Computed values

[r2SCAN meta-GGA] rhombohedral Cu1 Li6 Pt2 (space group R-3m, #166): interband imaginary permittivity ε″ at 3 eV = 11, interband imaginary permittivity ε″ at 5 eV = 3.0
[r2SCAN meta-GGA] tetragonal B2 Rh2 Zn1 (space group I4/mmm, #139): shear elastic modulus = 103 GPa, Young modulus = 265 GPa, negative ratio of transverse to axial strain = 0.29, volumetric mass density = 8.95 g cm⁻³, bulk modulus of elasticity = 214 GPa, universal anisotropy index A^U = 0.21
[PET-OMAD-S (machine-learned potential)] orthorhombic Al3 As3 In1 P1 (space group Pmm2, #25), Zn dopant on an Al site (site 3 of 3), 1/12 substitution: substitution energy E_sub = 0.92 eV
[r²SCAN+rVV10] monoclinic S8 Ti5 (space group Pm, #6): heat of formation = -1.59 eV atom⁻¹
[HSE06 hybrid DFT] orthorhombic Al1 Ca1 O1 P1 (space group Pmc2_1, #26): high-frequency dielectric constant = 4.81, index of refraction (n) = 2.19, optical anisotropy Δn = 0.130, reflectance in the transparent region below the gap = 0.139, electronic polarizability = 10.2 Å³ per formula unit
[r²SCAN+rVV10 shifted to the HSE06 gap] triclinic C16H16BFeP (space group P-1, #2): index of refraction at 14° to the b-axis for a wavelength of 589 nm = 1.73, n(589 nm) at 43° from c = 1.86, RI at 589 nm (vibration direction 37° from a) = 1.93
[r2SCAN meta-GGA] monoclinic F5 In1 Zr1 (space group P2_1/c, #14): bulk modulus of elasticity = 29.0 GPa
[r2SCAN meta-GGA] Cr2RhTe4 (space group Fdd2): heat of formation = -0.39 eV atom⁻¹
[r²SCAN+rVV10 shifted to the HSE06 gap] RbNaIrBr6 (space group P312): computed offset of the absorption onset above the band gap = 0.10 eV, direct absorption edge (α = 10 μm⁻¹) = 1.35 eV, absorption coefficient at 589 nm from direct transitions = 6.0 per μm, theoretical maximum power conversion efficiency of a 0.5 μm thick solar cell from direct absorption = 27.9 %
[r2SCAN meta-GGA] Pt3AgB (space group R-3m): real dielectric function ε_1(633 nm) = -7.0, ε_2 at 633 nm = 15
[r2SCAN meta-GGA] hexagonal Au2 Ca3 Pb3 (space group P-62m, #189): electric field gradient V_zz at Ca = 1.38 ×10²¹ V/m², (V_xx − V_yy)/V_zz at the Ca site = 0.21, Ca quadrupolar coupling constant C_Q (absolute value) = 1.36 MHz, highest pure quadrupole resonance frequency of calcium = 0.290 MHz, electric field gradient V_zz at Pb = -25.8 ×10²¹ V/m²
[r2SCAN meta-GGA] lanarkite-type dilead molybdate: C11 = 73.9 GPa, C12 = 32.4 GPa, C13 = 13.0 GPa, C22 = 78.8 GPa, C23 = 10.8 GPa, C33 = 62.6 GPa
[r2SCAN meta-GGA] monoclinic In2 Nb2 Ti3 (space group C2/m, #12): Curie temperature = 87 K, T_MFA = 124 K, magnon band width = 205 meV
[r2SCAN meta-GGA] tetragonal In5 La1 Sr4 (space group P4/mmm, #123): spectral reflectance R(λ) at 450 nm = 60 %, spectral reflectance R(λ) at 550 nm = 59 %, spectral reflectance R(λ) at 633 nm = 64 %, spectral reflectance R(λ) at 650 nm = 64 %
[r2SCAN meta-GGA] tetragonal B1 Cu1 S2 (space group I-42d, #122), (110) in-plane biaxial strain of +3%: strain energy = 19.57 meV atom⁻¹, average in-plane stress (σ_xx + σ_yy)/2 (tensile > 0) = 7.117 GPa
[HSE06 + SOC] monoclinic Bi1 Cl4 Ga1 (space group C2/c, #15), p-type carriers: Seebeck coefficient at 300 K and a carrier concentration of 1e+18 cm⁻³ = 635 uV/K, Seebeck coefficient at 300 K and a carrier concentration of 1e+19 cm⁻³ = 438 uV/K, Seebeck coefficient at 300 K and a carrier concentration of 1e+20 cm⁻³ = 252 uV/K, Seebeck coefficient at 300 K and a carrier concentration of 1e+21 cm⁻³ = 110 uV/K
[r2SCAN meta-GGA] tetragonal Co4 Fe3 Ga1 (space group P4/mmm, #123): number of 4p electrons per gallium atom in filled states = 2.9, mean energy of the filled gallium 4p states measured from the Fermi level = -4.14 eV
[r2SCAN meta-GGA] tetragonal F6 Li1 Mg1 Pd1 (space group P4_2nm, #102): computed electronic band gap = 0.69 eV
[SevenNet-l3i5 (machine-learned potential)] tetragonal Cu4 Zn5 (space group I4/mmm, #139), 4 GPa (remark: doubtful: it relaxed to a cell whose proportions differ from the given one's by over 8%): lowest Γ-point phonon frequency excluding acoustic modes (imaginary reported as negative) = 110.5 cm⁻¹
[r²SCAN+U shifted to the HSE06 gap] triclinic Ba2 Ce1 O6 W1 (space group P-1, #2): RI at 589 nm (vibration direction 36° from a) = 2.18, n(589 nm) at 16° from c = 2.21, index of refraction at 54° to the b-axis for a wavelength of 589 nm = 2.21
[r2SCAN meta-GGA] tetragonal P1 Pd5 V1 (space group P4/mmm, #123): interband imaginary permittivity ε″ at 3 eV = 16, interband imaginary permittivity ε″ at 5 eV = 6.9
[HSE06 hybrid DFT] monoclinic Cs1 Se4 Tl1 (space group Cm, #8): computed electronic band gap = 0.36 eV
[r2SCAN meta-GGA] FrAm2Ta3O10 (space group P4/mmm): number of 2p electrons per oxygen atom in filled states = 4.9, mean energy of the filled oxygen 2p states measured from the Fermi level = -5.58 eV
[HSE06 hybrid DFT] Rb3LaU2Se6 (space group C2/m): computed electronic band gap = 1.05 eV